Calculated properties

## CsCl-type CdAg
r2SCAN results
K0: 89 GPa

## Fe3O4F in Cc
r2SCAN+U results
density: 5.00 g cm⁻³
signed distance to the hull of all other phases (positive above): 35 meV atom⁻¹